Simulation summary

At the PBEsol+DMFT level, Cd4Mn6TeS3Se6 (Pm) (on the lattice of Cd4Zn6TeS3Se6) shows a largest persistent d-electron local moment in the paramagnet of 4.768 μ_B and a largest instantaneous d-shell magnetic moment of 4.792 μ_B. According to mBEEF, Ge2Ti2Y (I4/mmm) has a density of electronic states g(E) within roughly 0.2 eV on either side of the Fermi level of 0.871 states/eV per atom. According to r2SCAN meta-GGA, Si3V12W (Pmmm) has a maximum ρλ over the transport axes of 20.3 ×10⁻¹⁶ Ω m². According to r2SCAN meta-GGA, MgTi3Pd12 (P4/mmm) has a shear modulus μ of 76.0 GPa, an E of 200 GPa, a Poisson ratio of 0.31, a mass density of 10.1 g/cc, a hydrostatic bulk modulus of 177 GPa and a universal anisotropy index (5G_V/GR + KV/KR − 6) of 0.85. At the r2SCAN meta-GGA level, Ni7Ti6 (R-3m) shows an incompressibility of 179 GPa. According to r2SCAN meta-GGA, As3InPd4Sr2 (P-4m2) has a magnitude of e²qQ/h at the In site of 198 MHz and a highest pure quadrupole resonance frequency of indium of 32.9 MHz. At the r2SCAN meta-GGA level, gadolinium pyrosilicate (P-1) shows a hole eff. mass (10° from bc-plane normal) of 5.5 m0 and an effective mass of holes at 10° to the b-axis of 13 m0. At the optB88-vdW level, RhSnZr (P-62c) shows a density of electronic states g(E) within roughly 0.4 eV on either side of the Fermi level of 0.426 states/eV per atom. At the r²SCAN with spin–orbit coupling level, hole transport in CaO6Ti2Zn (C2/c) shows a S (300 K, doping 1e+18 cm⁻³) of 667 μV/K, a S (300 K, doping 1e+19 cm⁻³) of 469 μV/K, a S (300 K, doping 1e+20 cm⁻³) of 274 μV/K and a S (300 K, doping 1e+21 cm⁻³) of 106 μV/K. According to r2SCAN meta-GGA, Al2Ti9Zn (P4/mmm) has a titanium 3d occupation number per atom of 3.0, a Ti 3d-band center vs. EF (occupied states) of -1.23 eV, a zinc 3d occupation number per atom of 9.9, a Zn 3d-band center vs. EF (occupied states) of -7.01 eV, an aluminum 3p occupation number per atom of 2.7 and an Al 3p-band center vs. EF (occupied states) of -2.46 eV. According to r²SCAN with spin–orbit coupling, hole transport in BaCu2P2S6 (P-1) has a S (900 K, doping 1e+18 cm⁻³) of 777 μV/K, a S (900 K, doping 1e+19 cm⁻³) of 579 μV/K, a S (900 K, doping 1e+20 cm⁻³) of 381 μV/K and a S (900 K, doping 1e+21 cm⁻³) of 184 μV/K. At the r²SCAN+rVV10 shifted to the HSE06 gap level, Br7RbSr3 (C2/m) shows a RI at 589 nm (5° from the c axis) of 1.77, a 589 nm index of refraction with vibration direction approximately normal to (100) of 1.78 and a refractive index nb at 589 nm of 1.80. At the r2SCAN meta-GGA level, LiBaPuO5 (C2/c) shows a total magnetic moment per atom of 0.0 μ_B/atom. At the MACE-MPA-0 (machine-learned potential) level, BrI2Na3 (Cc) (P1 configuration, 56% heteroatomic pairs) shows a speed of sound (shear waves, polycrystal) of 0.730 km s⁻¹ and a Debye characteristic temperature from elastic data of 70.93 K. According to r2SCAN meta-GGA, the Mo8P5/β-Ga2O3 (001) interface has an energy per unit interface area of 1.47 J m⁻². According to r2SCAN meta-GGA, Pd2TaTi (P4/mmm) has an ε′(633 nm) of -11 and an ε″(633 nm) of 17. At the rSCAN level, Hf2InLi (P4/mmm) shows a cell volume per atom of 20 Å³ per atom. According to HISS, C6CrMo2NbW2 (Cm) has a density of electronic states g(E) within roughly 0.4 eV on either side of the Fermi level of 0.221 states/eV per atom. At the r²SCAN with HSE06 band edges level, a Cd-on-S antisite defect in BeCd3S4 (I-42m) shows a zero-phonon line energy E_ZPL for capture of a hole by the defect with charge +1 of 1.82 eV, a reorganisation energy λ for hole capture by a centre of charge +1 of 0.56 eV, a mean phonon energy ħω for hole capture at q = +1 of 22 meV, a lower bound on the HR factor for hole capture at charge +1 of 25.6, a classical barrier for nonradiative hole capture in charge state +1 of 0.70 eV and a photoluminescence peak energy for radiative recombination of a valence-band hole with the defect in charge state +1 of 1.26 eV. According to r2SCAN meta-GGA, Ag2CuTaS4 (Pmn21) (remark: without LO-TO splitting) has a maximum zone-center phonon frequency (no LO-TO splitting) of 427 1/cm. According to r²SCAN+rVV10, Sc4Ge5Cl (Cmcm) has an enthalpy of formation of -1.0 eV/atom. According to r²SCAN+U, Cr2CuNiO8 (C2/m) has a Cu-site Vzz of 22.9 ×10²¹ V/m², a quadrupole asymmetry parameter for copper of 0.10, a magnitude of e²qQ/h at the Cu site of 122 MHz, a highest pure quadrupole resonance frequency of copper of 60.9 MHz, a Ni-site Vzz of 0.46 ×10²¹ V/m² and a quadrupole asymmetry parameter for nickel of 0.78. According to r2SCAN meta-GGA, VRh3 (Pm-3m) (+2.4% uniaxial strain along [001]) has a density of electronic states g(E) within roughly 0.2 eV on either side of the Fermi level of 0.572 states/eV per atom, an average Fermi velocity of 4.992 10⁵ m/s, an energy relative to the unstrained structure of 7.616 meV atom⁻¹ and a uniaxial stress (tension positive) of 7.697 GPa. At the r²SCAN+rVV10 level, Ti-site Fe in CaO4Ti2 (Cmcm) (1/12 substitution) shows a substitution energy E_sub of 3.0 eV. At the HSE12 level, nickel indium sulfide (C2/m) shows a total magnetic moment per atom of 0.0 μ_B/atom. According to r²SCAN with HSE06 band edges, Mg on Y's site in YSnF7 (P21/c) (remark: further charges may be stable) has an unpaired electron count at charge 0 of 1 and an unpaired electron count at charge -1 of 0.00. According to r2SCAN meta-GGA, BaCuS3Y (Cmcm) has a cell volume per atom of 23 Å³ per atom. At the HSE06 hybrid DFT level, a (10-14)-oriented surface of Mn3O7Zn (R-3) (terminated by a half-occupied layer of O, with O, a half-occupied layer of Zn, Mn, a half-occupied layer of O and Mn beneath, from the bulk band edges) shows a surface ionization potential (IP) of 7.9 eV. According to r2SCAN meta-GGA, Y5Zr3Ni16As12 (P-62m) has a cell volume per atom of 15 Å³ per atom. At the HSE06 hybrid DFT level, AuGa2Ti (P4/mmm) shows a cell volume per atom of 16 Å³ per atom. According to r²SCAN with spin–orbit coupling, electron carriers in CEr2N2O2 (P-3m1) has a S (900 K, doping 1e+18 cm⁻³) of -614 μV/K, a S (900 K, doping 1e+19 cm⁻³) of -417 μV/K, a S (900 K, doping 1e+20 cm⁻³) of -230 μV/K and a S (900 K, doping 1e+21 cm⁻³) of -106 μV/K. According to HSE06 hybrid DFT, CaLi2O4Ti (I-42m) has a cell volume per atom of 11 Å³ per atom.